DFT results

crystal  symmetry  case  theory  result
CeB2O4Cl  P-1  (0 1 1) slab, outermost layer O, subsurface BO, from the bulk band edges  HSE06  surface ionization energy 7.03 eV
Cu2CdGeSeS3  Cm  N_Se defect  r2SCAN with HSE06 band edges  transition level above valence band (0/-1) 0.06 eV; transition level below conduction band (0/-1) 1.35 eV